Simulation summary

At the r²SCAN+rVV10 level, the cesium copper vanadium telluride CsCu₂VTe₄ in C2 (temperature: 300) shows a lattice contribution to the c-axis thermal conductivity at 300 K from Boltzmann transport theory at the r2SCAN level of 0.64 W m-1 K-1. At the r²SCAN+rVV10 level, In4Se3S in Cm (temperature: 300) shows a lattice contribution to the c-axis thermal conductivity at 300 K from Boltzmann transport theory at the r2SCAN level of 9.24 W m-1 K-1. According to r2SCAN, hexagonal Y₂O₂S (temperature: 300, grain: 20) has a lattice contribution to the c-axis thermal conductivity at 300 K from Boltzmann transport theory at the r2SCAN level of 12.54 W m-1 K-1. According to r2SCAN, the zinc beryllium telluride Zn₃BeTe₄ in P-43m (temperature: 300) has a lattice contribution to the c-axis thermal conductivity at 300 K from Boltzmann transport theory at the r2SCAN level of 15.64 W m-1 K-1 and a relative increase in r²SCAN κ_lat at T = 300 K on removing phonon-isotope scattering of 5.6 %.